With PBEsol+DMFT, we obtain for MoPdNi4 [F-43m] a Sommerfeld coefficient γ of 15.072 mJ/(mol K²).